DFT results

| Formula | Space group | Method | Remark | Conventional cell volume [Å³] | Number of atoms in the cell |
|---|---|---|---|---|---|
| KAgCl3 | C2/c | BEEF-vdW | doubtful: it relaxed to a cell whose proportions differ from the given one's by over 8% | 627.5 | 20 |